Computed values

compound & space group & system & functional & result \\
\hline
FeCO3 & C2/c & at 600 K & r²SCAN+U & cubic anharmonic force as a percentage of the harmonic force at classical thermal displacements 18; four-phonon percentage of the total scattering rate of heat-carrying phonons 16; percentage of lattice thermal conductivity from wave-like tunnelling 15 \\
monoclinic BK$_3$P$_2$ & #15 & temp. 300 K & r²SCAN+rVV10 & cubic anharmonic force as a percentage of the harmonic force at classical thermal displacements 23; four-phonon percentage of the total scattering rate of heat-carrying phonons 18; percentage of lattice thermal conductivity from wave-like tunnelling 24 \\
Y2CSe & R-3m & at 300 K & DFT (r2SCAN) & cubic anharmonic force as a percentage of the harmonic force at classical thermal displacements 13; four-phonon percentage of the total scattering rate of heat-carrying phonons 7; percentage of lattice thermal conductivity from wave-like tunnelling 1 \\
monoclinic Ca$_4$F$_2$O$_3$ & #12 & temp. 300 K & DFT (r2SCAN) & cubic anharmonic force as a percentage of the harmonic force at classical thermal displacements 17; four-phonon percentage of the total scattering rate of heat-carrying phonons 6; percentage of lattice thermal conductivity from wave-like tunnelling 4 \\
gamma-N$_3$Nb$_4$ & - & temp. 600 K & DFT (r2SCAN) & cubic anharmonic force as a percentage of the harmonic force at classical thermal displacements 20; four-phonon percentage of the total scattering rate of heat-carrying phonons 46; percentage of lattice thermal conductivity from wave-like tunnelling 3 \\
tetragonal HgK$_2$Se$_4$Sn & #121 & temp. 300 K & r²SCAN+rVV10 & cubic anharmonic force as a percentage of the harmonic force at classical thermal displacements 23; four-phonon percentage of the total scattering rate of heat-carrying phonons 15; percentage of lattice thermal conductivity from wave-like tunnelling 14 \\
orthorhombic BaCuO$_2$ & #63 & temp. 600 K & DFT (r2SCAN) & cubic anharmonic force as a percentage of the harmonic force at classical thermal displacements 27; four-phonon percentage of the total scattering rate of heat-carrying phonons 24; percentage of lattice thermal conductivity from wave-like tunnelling 17 \\
monoclinic P$_2$S$_6$Sr$_2$ & #14 & temp. 600 K & DFT (r2SCAN) & cubic anharmonic force as a percentage of the harmonic force at classical thermal displacements 23; four-phonon percentage of the total scattering rate of heat-carrying phonons 12; percentage of lattice thermal conductivity from wave-like tunnelling 22 \\
Li3MnO4 & Pmn21 & at 600 K & r²SCAN+U & cubic anharmonic force as a percentage of the harmonic force at classical thermal displacements 28; four-phonon percentage of the total scattering rate of heat-carrying phonons 15; percentage of lattice thermal conductivity from wave-like tunnelling 10 \\
rhombohedral In$_2$MgO$_6$Ti & #146 & temp. 600 K & DFT (r2SCAN) & cubic anharmonic force as a percentage of the harmonic force at classical thermal displacements 22; four-phonon percentage of the total scattering rate of heat-carrying phonons 9; percentage of lattice thermal conductivity from wave-like tunnelling 16 \\
trigonal ordered Mg$_{0.5}$Zn$_{0.5}$O & #156 & temp. 300 K & DFT (r2SCAN) & cubic anharmonic force as a percentage of the harmonic force at classical thermal displacements 20; four-phonon percentage of the total scattering rate of heat-carrying phonons 7; percentage of lattice thermal conductivity from wave-like tunnelling 0.00 \\
marcasite-type OsP$_2$ & - & temp. 600 K & DFT (r2SCAN) & cubic anharmonic force as a percentage of the harmonic force at classical thermal displacements 15; four-phonon percentage of the total scattering rate of heat-carrying phonons 3; percentage of lattice thermal conductivity from wave-like tunnelling 1 \\
rhombohedral B$_6$Ba$_7$O$_{18}$Zr & #148 & temp. 300 K & DFT (r2SCAN) & cubic anharmonic force as a percentage of the harmonic force at classical thermal displacements 14; four-phonon percentage of the total scattering rate of heat-carrying phonons 16; percentage of lattice thermal conductivity from wave-like tunnelling 33 \\
trigonal BaGaOP & #156 & temp. 600 K & DFT (r2SCAN) & cubic anharmonic force as a percentage of the harmonic force at classical thermal displacements 27; four-phonon percentage of the total scattering rate of heat-carrying phonons 16; percentage of lattice thermal conductivity from wave-like tunnelling 6 \\
Ba5SrS6 & C2/m & at 300 K & r²SCAN+rVV10 & cubic anharmonic force as a percentage of the harmonic force at classical thermal displacements 19; four-phonon percentage of the total scattering rate of heat-carrying phonons 6 \\
monoclinic CuMg$_5$O$_6$ & #12 & temp. 600 K & DFT (r2SCAN) & cubic anharmonic force as a percentage of the harmonic force at classical thermal displacements 20; four-phonon percentage of the total scattering rate of heat-carrying phonons 13 \\
SrCaF4 & I41/amd & at 600 K & DFT (r2SCAN) & cubic anharmonic force as a percentage of the harmonic force at classical thermal displacements 28; four-phonon percentage of the total scattering rate of heat-carrying phonons 15; percentage of lattice thermal conductivity from wave-like tunnelling 26 \\
rhombohedral CdS & #160 & temp. 300 K & r²SCAN+rVV10 & cubic anharmonic force as a percentage of the harmonic force at classical thermal displacements 24; four-phonon percentage of the total scattering rate of heat-carrying phonons 38; percentage of lattice thermal conductivity from wave-like tunnelling 1 \\
orthorhombic MgS$_3$Zn$_2$ & #44 & temp. 600 K & DFT (r2SCAN) & cubic anharmonic force as a percentage of the harmonic force at classical thermal displacements 29; four-phonon percentage of the total scattering rate of heat-carrying phonons 17; percentage of lattice thermal conductivity from wave-like tunnelling 3 \\
AgAl3As2Se2 & P-4m2 & at 300 K & DFT (r2SCAN) & cubic anharmonic force as a percentage of the harmonic force at classical thermal displacements 18; four-phonon percentage of the total scattering rate of heat-carrying phonons 22; percentage of lattice thermal conductivity from wave-like tunnelling 5 \\
pyrite-type SnO2 & Pa-3 & at 300 K & DFT (r2SCAN) & cubic anharmonic force as a percentage of the harmonic force at classical thermal displacements 13; four-phonon percentage of the total scattering rate of heat-carrying phonons 2; percentage of lattice thermal conductivity from wave-like tunnelling 2 \\
cubic N$_8$NbTi$_7$ & #225 & temp. 300 K & DFT (r2SCAN) & cubic anharmonic force as a percentage of the harmonic force at classical thermal displacements 14; four-phonon percentage of the total scattering rate of heat-carrying phonons 22 \\
orthorhombic AsIrS & #29 & temp. 600 K & DFT (r2SCAN) & cubic anharmonic force as a percentage of the harmonic force at classical thermal displacements 14; four-phonon percentage of the total scattering rate of heat-carrying phonons 4; percentage of lattice thermal conductivity from wave-like tunnelling 0.00 \\
tetragonal CsMnP & #129 & temp. 300 K & r²SCAN+rVV10 & cubic anharmonic force as a percentage of the harmonic force at classical thermal displacements 21; four-phonon percentage of the total scattering rate of heat-carrying phonons 11; percentage of lattice thermal conductivity from wave-like tunnelling 1 \\